Computed values

| Compound | Symmetry | Functional | Remark | Total magnetic moment [μB/formula unit] |
|---|---|---|---|---|
| MgAgSb (magnesium silver antimonide) | P-62m | r2SCAN | - | 0.00 |
| Mn2CoCs2Te4 | P4222 | r²SCAN+rVV10 | - | 0.00 |
| Fe5Ge2As2 | P42/m | r2SCAN | - | 0.00 |
| ZrIn2Cl6 | Fm-3m | PBE | - | 0.00 |
| Bi2Se2S | R-3m | vdW-DF3-opt2 | - | 0.00 |
| Au3Ba6Ge | P21/m | r2SCAN | - | 0.38 |
| Nd6InSi2 | Immm | r2SCAN | 4f moments left out; the magnetic order is undecided | 0.43 |
| Fe2CoGe | F-43m | PBEsol | - | 5.04 |
| V2BS | P63/mmc | r2SCAN | - | 0.00 |
| PbCo2Mn | Fm-3m | LDA | - | 5.09 |
| BeAu3Na2 | R-3m | r2SCAN | - | 0.00 |
| Cu2ScSi2 | I4/mmm | r2SCAN | - | 0.00 |